Calculated properties

| compound | space group | functional | result |
|---|---|---|---|
| monoclinic Hf<sub>2</sub>TaC<sub>2</sub> | C2/c, No. 15 | GGA-PBEsol | cell volume (Z = 4) 279.8 Å³ |
| rhombohedral Y<sub>3</sub>Pd<sub>2</sub> | R-3, No. 148 | r²SCAN | volume of the unit cell (hexagonal axes, Z = 9) 1104 Å³ |